Calculated properties

| Formula | Space group | Functional | S_vib(50 K) [J/(mol K)] | S_vib(100 K) [J/(mol K)] | S_vib(200 K) [J/(mol K)] | S_vib(298 K) [J/(mol K)] | S_vib(600 K) [J/(mol K)] | S_vib(1000 K) [J/(mol K)] | experiment |
|---|---|---|---|---|---|---|---|---|---|
| Sn₃Fe₂Mn | Cmmm | r²SCAN | 21.6 | 71.4 | 153.0 | 208.2 | 309.6 | 385.2 | - |
| Mo₂Si₄O₂₃P₄ | P1̄ | r2SCAN+U | 40 | 132 | 337 | 515 | 937 | 1313 | - |
| ScLa₂SbO₇ | Imma | r²SCAN | 15 | 56 | 148 | 227 | 395 | 529 | - |
| HoLiP₄O₁₂ | C2/c | r²SCAN | 18 | 68 | 176 | 275 | 508 | 715 | - |
| YBO₂Se | Cmc2₁ | r²SCAN | 11.5 | 38.0 | 82.0 | 114.0 | 182.5 | 240.5 | - |
| SrPS4 | P-1 | r2SCAN+rVV10 | 24.0 | 64.2 | 130.8 | 179.4 | 275.4 | 349.8 | - |
| VSc₂FeO₆ | P1 | r2SCAN+U | 6 | 32 | 105 | 173 | 323 | 445 | - |
| InSe | Pnnm | r2SCAN+rVV10 | 14.4 | 35.0 | 64.4 | 83.2 | 117.4 | 142.8 | InSe (phase not stated): standard entropy 19.5 cal/(mol K) (298 K) |